Calculated properties

Task: estimate the r2SCAN+rVV10 result for Ba2Cu3AgSb4 (space group P-4m2).
Answer: principal component of the electric field gradient at the barium site 2.82 ×10²¹ V/m², ηQ(Ba) 0.07, abs(CQ) for Ba 16.1 MHz, highest nuclear quadrupole resonance frequency of barium 8.05 MHz, principal component of the electric field gradient at the silver site -0.41 ×10²¹ V/m² and ηQ(Ag) 0.00

Task: estimate the r2SCAN with HSE06 band edges result for F replacing S (FS) in tetragonal GeS₂ (germanium disulfide) (space group I4̄2d, #122) (in the growth limit that most favours this defect).
Answer: E_form (EF at midgap) 1.21 eV

Task: estimate the PET-OMat-S+D3(BJ) (machine-learned potential) result for rhombohedral CdS (cadmium sulfide) (space group R3̄m, #166).
Answer: K0 29 GPa
In the lab, CdS (wurtzite, P63mc) shows a bulk modulus of 62.6 GPa.

Task: estimate the r2SCAN+rVV10 result for KLiThBr6 (space group P-31c).
Answer: hole effective mass mh* in the (001) plane 13 m_e and mh* (∥ c) 6.9 m_e

Q: What does LDA give for tetragonal CaAl₂S₄ (calcium thioaluminate) (space group P4̄2m, #111) (remark: doubtful)?
A: The direction-averaged hole mass mh (harmonic mean) is 1.059 m_e.

Task: estimate the PBEsol result for monoclinic Co₂Pt₂Al (space group C2/m, #12).
Answer: K0 221 GPa

Q: What does r2SCAN give for tetragonal Ba₅Pd₂Au (space group I4/mcm, #140)?
A: The unscreened intraband plasma energy is 1.85 eV, the lowest bare plasma energy over all polarisations is 1.63 eV, the lowest plasmon energy is 2.88 eV, the extent of the optically clear region above the plasmon energy is 0.00 eV, the plasmonic FOM (−Re ε/Im ε) at 633 nm is 0.53 and the solar absorptance of an opaque sample is 44 %.

Task: estimate the r2SCAN result for tetragonal Mg₄MoRh₅ (space group P4/mmm, #123).
Answer: elastic constant C11 213 GPa, elastic constant C12 97.4 GPa, elastic constant C13 127 GPa, elastic constant C33 189 GPa, elastic constant C44 97.3 GPa and elastic constant C66 88.4 GPa

Q: What does HSE06 give for trigonal Mg₂GeI₆ (space group P3̄1m, #162)?
A: The computed energy gap is 3.4 eV.

Task: estimate the r2SCAN result for La2Au3Al4Ge (space group P-4m2).
Answer: net magnetization 0.0 μ_B/atom

Q: What does r2SCAN+rVV10 give for orthorhombic Na₃AgO₂(001) on a cubic Si(100) substrate?
A: The ideal work of separation is 1.83 J/m2, the shortest interfacial contact distance is 1.64 Å and the interface dipole potential is -3.32 eV.

Q: What does r2SCAN give for Li2AgPb (space group F-43m)?
A: The λep is 0.47, the relative contribution of the three lowest phonon branches to λ is 57 %, the critical temperature for superconductivity is 0.40 K, the superconducting critical temperature Tc (anisotropic calculation) is 0.41 K, the critical temperature Tc estimated with McMillan's equation is 0.53 K and the critical temperature Tc estimated with the Allen–Dynes equation is 0.54 K.

Task: estimate the r2SCAN with HSE06 band edges result for Mg replacing Li (MgLi) in trigonal Li₂HfF₆ (lithium hexafluorohafnate) (space group P3̄1m, #162) (in the growth limit that most favours this defect) (remark: further charges may be stable).
Answer: defect formation energy ΔHD,q (q = +1, EF = EV) -6.96 eV and defect formation energy ΔHD,q (q = 0, EF = EV) 0.89 eV

Q: What does HSE06 give for Hg4Te3S (space group P-4m2)?
A: The computed E_gap with SO coupling is 0.00 eV.

Task: estimate the r2SCAN+U+rVV10 result for RbTlWCl6 (space group P-31c).
Answer: convex hull distance ΔE_hull 97 meV atom⁻¹ and density ρ 4.08 g cm⁻³

Task: estimate the r2SCAN+rVV10 and r2SCAN result for monoclinic BiAlS₃ (space group P2₁/c, #14).
Answer: hole–LO-phonon Fröhlich coupling αh 1.91, hole polaron binding energy 55 meV and hole polaron effective mass 1.4 m_e

Task: estimate the r2SCAN+rVV10 result for orthorhombic Ba₂ZnHfS₅ (space group Cmc2₁, #36) (T/K = 300).
Answer: median heat-carrier speed in the least thermally conductive direction 1.7 km/s and median heat-carrier lifetime in the least thermally conductive direction 27 ps

Q: What does r2SCAN+U give for trigonal Mg₂Ni₂Ta₂O₉ (space group P3̄c1, #165)?
A: The 1D u_rms(Mg) at 298 K is 0.072 Å, the 1D u_rms(Ni) at 298 K is 0.067 Å, the 1D u_rms(Ta) at 298 K is 0.056 Å and the 1D u_rms(O) at 298 K is 0.072 Å.

Q: What does HSE06 + spin-orbit coupling give for Hg0.25Mg0.75Se/CdS0.4375Te0.5625 on ZnTe(001)?
A: The CBM of CdS₀.₄₃₇₅Te₀.₅₆₂₅ relative to Hg₀.₂₅Mg₀.₇₅Se is -0.085 eV, the VBM of Hg₀.₂₅Mg₀.₇₅Se relative to CdS₀.₄₃₇₅Te₀.₅₆₂₅ is -0.827 eV, the computed Eg(Hg₀.₂₅Mg₀.₇₅Se) is 2.112 eV and the computed Eg(CdS₀.₄₃₇₅Te₀.₅₆₂₅) is 1.200 eV.

Task: estimate the r2SCAN result for monoclinic Na₃Mg₂NpS₆ (space group C2/m, #12).
Answer: principal component of the electric field gradient at the magnesium site 0.106 ×10²¹ V/m², ηQ(Mg) 0.06, abs(CQ) for Mg 0.510 MHz and highest nuclear quadrupole resonance frequency of magnesium 0.153 MHz

Q: What does r2SCAN+U give for hexagonal MnP₂O₇ (space group P6₃/m, #176)?
A: The DOS effective mass md* of the conduction band is 9.6 m_e, the electron effective density of states (Nc) at room temperature is 7.4e+20 per cm³, the ΔE to next CB (same spin) is 0.00 eV, the separation between the spin-up and spin-down conduction band minima is 0.82 eV, the effective mass (holes) is 4.8 m_e and the hole DOS mass mdh is 6.2 m_e.

Task: estimate the r2SCAN result for a neutral Sn vacancy in Cu5Sn2S7 (space group C2) (Sn-rich).
Answer: ΔEf without atomic relaxation 3.68 eV

Task: estimate the r2SCAN+rVV10 result for monoclinic SrAg₃Sb₂ (space group C2/m, #12).
Answer: Fermi-level DOS including spin-orbit effects 0.24 per eV per atom

Q: What does r2SCAN + spin-orbit coupling give for Rb2SnAs2 (space group Ibam) (remark: The undoped crystal's own electrons and holes change the coefficient by 10 μV/K or more up to 10¹⁸ per cm³ at 900 K, and the second set's often at heavier doping and lower temperature too. Those values hang on the gap, and on giving electrons and holes the same relaxation time. r2SCAN usually makes a gap too narrow)?
A: The equilibrium electron-hole pair density of the undoped crystal at 600 K is 4.6e+14 per cm³ and the equilibrium electron-hole pair density of the undoped crystal at 900 K is 8.5e+16 per cm³.